Computed values

r2SCAN predicts that AlIrSr (Pbcm) has a DOS(E_F) (with SOC) of 0.39 per eV per atom.
r2SCAN predicts that AlZn2Au4Y (R-3m) has a DOS(E_F) (with SOC) of 0.32 per eV per atom.
r2SCAN gives SnInIrCa (C2/m) a DOS(E_F) (with SOC) of 0.41 per eV per atom.
r2SCAN predicts that AuNi2CoN (P4/mmm) has a DOS(E_F) (with SOC) of 0.47 per eV per atom.
r2SCAN gives HfNb5C4 (C2/m) a DOS(E_F) (with SOC) of 0.37 per eV per atom and a cohesive energy with SOC of 7.48 eV per atom.
r2SCAN predicts that Rh5HfMg2B2 (P4/mbm) has a DOS(E_F) (with SOC) of 0.23 per eV per atom and a cohesive energy with SOC of 5.48 eV per atom.
r2SCAN+rVV10 predicts that PuCs2Br4 (I4/mmm) has a DOS(E_F) (with SOC) of 0.47 per eV per atom.
r2SCAN+rVV10 predicts that PtBa8O2 (C2/m) has a DOS(E_F) (with SOC) of 0.62 per eV per atom.
r2SCAN predicts that CaYSn2 (Pmc21) has a DOS(E_F) (with SOC) of 0.64 per eV per atom.
r2SCAN gives TaRhPd (I4mm) a DOS(E_F) (with SOC) of 0.50 per eV per atom.
r2SCAN predicts that AgPd8Te2 (Cm) has a DOS(E_F) (with SOC) of 0.52 per eV per atom.
r2SCAN gives Hf3Cu2Zn4 (C2/m) a DOS(E_F) (with SOC) of 0.75 per eV per atom and a cohesive energy with SOC of 3.74 eV per atom.